First-principles data

G0W0 with the Bethe-Salpeter equation (from r²SCAN) run on double perovskite Ca2NbO6Sc finished: calculated optical band gap (G0W0-BSE) = 4.74 eV, G0W0-BSE energy of the first direct exciton = 4.74 eV, calculated binding energy of the exciton associated with the optical gap = 0.69 eV